DFT results

r2SCAN run on tetragonal MgMnGe (P4/nmm) finished: volume of the conventional unit cell = 105.2 Å³, number of formula units Z = 2, volume per atom = 17.54 Å³
RPBE run on cubic ThO2 (Fm-3m) finished: volume of the conventional unit cell (Z = 4) = 180.4 Å³
PBE run on wurtzite AlSb finished: volume of the conventional unit cell = 121.0 Å³, number of atoms in the cell = 4
LAK run on rock-salt LaTe (Fm-3m) finished: volume of the conventional unit cell (8 atoms) = 287.4 Å³, volume per atom = 35.93 Å³
r2SCAN run on rock-salt SnS (Fm-3m) finished: volume of the conventional unit cell = 195.7 Å³, number of formula units Z = 4, volume per atom = 24.46 Å³
r2SCAN run on rhombohedral Li7TaO6 (R3) finished: volume of the conventional unit cell (hexagonal axes) = 383.5 Å³, number of atoms in the cell = 42, volume per atom = 9.130 Å³
HSE06 run on rhombohedral KIBr2 (R-3m) finished: volume of the conventional unit cell (hexagonal axes) = 601.2 Å³, number of formula units Z = 3
r²SCAN+rVV10 run on Ni3GaAs3 (Pm) finished: volume of the conventional unit cell = 1061 Å³, number of formula units Z = 10